Simulation summary

formula, space group, system, theory, bulk modulus B [GPa]
hafnium silicon selenide, No. 129, -, DFT-PBEsol, 127
Pr2Mn2O3Se2, I4/mmm, -, DFT-r2SCAN, 85
LaPt3AuB, P6/mmm, -, DFT-r2SCAN, 170
HfZnNiAl, No. 186, -, MACE-MPA-0 (machine-learned potential), 140
Li4Fe3GaO8, No. 166, -, r2SCAN+U, 133
VRhPd, No. 107, -, DFT-r2SCAN, 200
ordered Li0.5Na0.5AlSe2, No. 121, lattice fixed to that of LiAgAl2Se4, DFT-r2SCAN, 50
CsGeSb, P3m1, -, DFT-PBEsol, 28
SrPt3Al2, No. 191, -, DFT-r2SCAN, 140
ordered CdSb0.75As0.25, No. 4, -, r2SCAN+rVV10, 52
Hf5ZrC5, No. 8, -, DFT-r2SCAN, 206
V6CrGe, No. 200, -, DFT-r2SCAN, 179
CaZn2P, No. 8, -, PET-OMat-S (machine-learned potential), 54
TaCoSi, No. 216, -, PET-OMat-S (machine-learned potential), 192
Mg3Ag4Zn2, No. 12, -, DFT-r2SCAN, 79
ordered Mg0.75Hg0.25S0.25Se0.75, No. 38, -, DFT (LDA), 56